DFT results

HSE06 hybrid DFT gives Ba2CuO3 in #71 (-0.5% uniaxial strain along [001]) a density of electronic states g(E) within roughly 0.2 eV on either side of the Fermi level of 0.088 states/eV per atom, an E(ε) − E(0) of 0.141 meV atom⁻¹ and a tension-positive uniaxial stress of -0.593 GPa.
r2SCAN meta-GGA predicts that Zr4C2Te in #166 has a lightness in the CIE L*a*b* color space of 68, a CIELAB a* of 6, a b* coordinate in CIELAB colour space of 6 and a CIELAB chroma C* of 8.
HISS gives CaTiCl5 in #15 a highest spin moment of any atom of 0.879 μ_B.
r2SCAN meta-GGA predicts that Ir2Ag5 in #12 has a volumetric mass density of 13.27 g cm⁻³, an average nearest-neighbor distance of 2.696 Å, a lattice parameter a of 9.428 Å, a cell length b of 3.948 Å, a c lattice constant of 6.241 Å and a conventional-cell β of 95.45 degrees.
r²SCAN + SOC gives Fe4AlGe in #26 a magnetic polarization J (spin only) of 1.53 T.
DFT-LDA predicts that ordered Bi2Te2Se0.5S0.5 in #10 (remark: doubtful: it includes the strain energy of another functional's geometry) has a Bi2Te2Se–Bi2Te2S mixing energy (R-3m endmembers as reference) of 2.284 meV atom⁻¹.
r²SCAN+rVV10 predicts that a-SiTeSe (atomic ratio Si:Te:Se = 23:51:26) (remark: a learned potential made the glass) has a harmonic heat capacity at 100 K of 0.183 kJ/(kg K), a harmonic heat capacity at 150 K of 0.215 kJ/(kg K), a harmonic heat capacity at 200 K of 0.233 kJ/(kg K), a harmonic heat capacity at 250 K of 0.244 kJ/(kg K), a harmonic heat capacity at 300 K of 0.251 kJ/(kg K) and a harmonic heat capacity at 400 K of 0.259 kJ/(kg K).
r²SCAN+U predicts that CuNb2O6 in Pbcn has a ΔEf of -2.51 eV atom⁻¹.
r2SCAN meta-GGA gives CrNiRhIr in #25 a Fermi-level DOS including spin-orbit effects of 0.96 per eV per atom and an E_coh (SOC) of 5.01 eV atom⁻¹.
r²SCAN + SOC gives electrons in LuAgSi in #189 (remark: The undoped crystal's own electrons and holes change the coefficient by 10 μV/K or more up to 10²⁰ per cm³ at 300 K, up to 10²¹ at 600 K and up to 10²¹ at 900 K, and the second set's often at heavier doping and lower temperature too. Those values hang on the overlap, and on giving electrons and holes the same relaxation time. r2SCAN can close a real gap. HSE06 gives these bands no gap) a Seebeck coefficient at 300 K and a carrier concentration of 1e+18 cm⁻³ of -12 μV/K, a Seebeck coefficient at 300 K and a carrier concentration of 1e+19 cm⁻³ of -12 μV/K, a Seebeck coefficient at 300 K and a carrier concentration of 1e+20 cm⁻³ of -13 μV/K and a Seebeck coefficient at 300 K and a carrier concentration of 1e+21 cm⁻³ of -7 μV/K.
SevenNet-0 (machine-learned potential) predicts that ordered Zn0.8Cd0.2S0.6Se0.4 in #107 has a compression modulus of 63 GPa.
LAK gives Cu7PtIn in Imm2 a density of electronic states g(E) within roughly 0.2 eV on either side of the Fermi level of 0.296 states/eV per atom.
r2SCAN meta-GGA gives Ag3O (10-10) in #162 (O termination above 2 Ag) a surface formation energy of 0.86 J/m².
HSE06 hybrid DFT gives holes in CeHf7O16 in #2 a Seebeck coefficient at 300 K and a carrier concentration of 1e+18 cm⁻³ of 686 μV/K, a Seebeck coefficient at 300 K and a carrier concentration of 1e+19 cm⁻³ of 488 μV/K, a Seebeck coefficient at 300 K and a carrier concentration of 1e+20 cm⁻³ of 289 μV/K and a Seebeck coefficient at 300 K and a carrier concentration of 1e+21 cm⁻³ of 81 μV/K.
r²SCAN + SOC predicts that Li2PbCl4 in #122 has a valence-band spin-splitting energy of 5 meV, a conduction-band spin splitting of 22 meV and a coefficient α of the linear-in-k spin splitting in the conduction band of 0.27 eV Å.
r2SCAN meta-GGA gives Mg2Au6Zn in #136 an optical dielectric constant (real part, 633 nm) of -20 and an imaginary permittivity ε″ at 633 nm of 11.
r²SCAN and r²SCAN+rVV10 gives Au2(SeO3)2(SeO4) in #36 a refractive index na (E ∥ a) of 2.056, a nb of 2.331 and a refractive index for light polarized along the c axis of 1.843.
r²SCAN with HSE06 band edges gives a native O interstitial in Y3IrO6 in #148 (remark: further charges may be stable) a number of unpaired electrons in the 0 charge state of 0.00, a number of unpaired electrons in the -1 charge state of 1 and a number of unpaired electrons in the -2 charge state of 0.00.
r2SCAN meta-GGA predicts that BaMg2IrZn in #123 has an orbital-resolved DOS at EF for Ba 5d (eV⁻¹ per Ba atom) of 1.00, an orbital-resolved DOS at EF for Ir 5d (eV⁻¹ per Ir atom) of 0.21 and an orbital-resolved DOS at EF for Zn 3d (eV⁻¹ per Zn atom) of 0.011.
r2SCAN meta-GGA gives Y5Sc3 in Cmmm a resistivity × MFP, worst axis of 28.8 ×10⁻¹⁶ Ω m².
r²SCAN+rVV10 predicts that NaSn(C2O4)F·H2O in #2 (remark: without LO-TO splitting) has a highest optical phonon frequency at Γ of 3652 cm⁻¹.
r²SCAN+D3(BJ) gives InBiSb2S3Te3 in #6 a median optical excitation energy of 2.366 eV.
r2SCAN meta-GGA gives Nb6W5Pd in #123 a mean atomic volume of 16.8 Å³/atom.
DFT (PBEsol) predicts that IrF4 in #43 (+1% biaxial strain in the (100) plane) has a density of electronic states g(E) within roughly 0.2 eV on either side of the Fermi level of 0.702 states/eV per atom, a near-EF spin polarization of -89.98 %, a highest spin moment of any atom of 0.657 μ_B, an E(ε) − E(0) of 0.045 meV atom⁻¹ and an average of the two in-plane principal stresses (tension taken as positive) of 0.498 GPa.
r2SCAN meta-GGA predicts that SrCaAu2Zn2 in P-3m1 has an ε2 at 0.5 eV excluding the intraband (Drude) term of 56, an ε2 at 0.75 eV excluding the intraband (Drude) term of 29, an ε2 at 1 eV excluding the intraband (Drude) term of 13, an ε2 at 1.25 eV excluding the intraband (Drude) term of 11, an ε2 at 1.5 eV excluding the intraband (Drude) term of 16 and an ε2 at 2 eV excluding the intraband (Drude) term of 12.
HSE06 hybrid DFT gives a complex of a N substitutional on Se and a P substitutional on Se in 2H-WSe2 in #194 a μ_spin(q = 0) of 0 μ_B.
rVV10 predicts that Be4Te3O in #215 has a minimum optical phonon frequency ω_min at the Γ point (imaginary modes negative) of 102.5 cm⁻¹.
r²SCAN+rVV10 shifted to the HSE06 gap predicts that K3BiPu2Se6 in #12 has a zero-frequency electronic refractive index of 2.31, a high-frequency dielectric constant ε∞ of 5.34, an index of refraction at 589 nm of 2.43, a long-wavelength birefringence of 0.192, a birefringence value (Δn) at λ = 589 nm of 0.252 and a direct absorption onset at α = 1 μm⁻¹ of 2.83 eV.
r²SCAN+rVV10 gives AgPb2PaS5 in #36 a mean Bader atomic volume of silver of 20.3 Å3, a mean Bader atomic volume of lead of 25.1 Å3, a mean Bader atomic volume of protactinium of 18.6 Å3 and a mean Bader atomic volume of sulfur of 26.8 Å3.
r2SCAN meta-GGA predicts that SrNiPu2N4 in Cmcm has an orbital-resolved DOS at EF for Sr 4d (eV⁻¹ per Sr atom) of 0.076, an orbital-resolved DOS at EF for Ni 3d (eV⁻¹ per Ni atom) of 0.55, an orbital-resolved DOS at EF for Pu 6d (eV⁻¹ per Pu atom) of 0.094, an orbital-resolved DOS at EF for Pu 5f (eV⁻¹ per Pu atom) of 0.85 and an orbital-resolved DOS at EF for N 2p (eV⁻¹ per N atom) of 0.080.
r²SCAN+U predicts that Mn4O7F in #4 has a mean Bader charge on manganese atoms of 2.01 e, a mean Bader charge on oxygen atoms of -1.04 e and a mean Bader charge on fluorine atoms of -0.74 e.
r²SCAN+rVV10 with HSE06 band edges gives the tetragonal BaTiO3(110)/AlAs(110) interface a valence band lineup (BaTiO3 measured from AlAs) of -3.21 eV and a conduction band lineup (BaTiO3 measured from AlAs) of -1.91 eV.